DFT results

compound & symmetry & theory & result \\
\hline
tetragonal CoMoTa2 & P4/mmm & r2SCAN meta-GGA & cell volume 62.48 Å³; number of atoms in the cell 4; volume per atom 15.62 Å³ \\
KLaSSe & R3m & N12 & volume of the conventional unit cell (hexagonal axes, Z = 3) 359.4 Å³; volume per atom 29.95 Å³ \\
tetragonal Br2Cs2I2Mg & I4/mmm & r2SCAN+D3(BJ)-ATM & volume of the conventional unit cell 556.7 Å³; number of formula units Z 2; volume per atom 39.76 Å³ \\
Mg6CuIn & I4/mmm & r2SCAN meta-GGA & unit cell volume 331.2 Å³; number of formula units Z 2 \\
tetragonal CdGeMn & P4/nmm & r2SCAN+rVV10 & unit cell volume 107.9 Å³; number of formula units Z 2; volume per atom 17.98 Å³ \\
LiZnN & F-43m & PET-MAD-S 1.6 (machine-learned potential) & unit cell volume 115.6 Å³; number of formula units Z 4 \\
anosovite-type N5Ta3 & - & DFT (PBEsol) & volume of the unit cell (Z = 4) 405.7 Å³; volume per atom 12.68 Å³ \\
Cu3Au-type Ni3Pt & - & DFT (PBEsol) & cell volume (Z = 1) 46.78 Å³ \\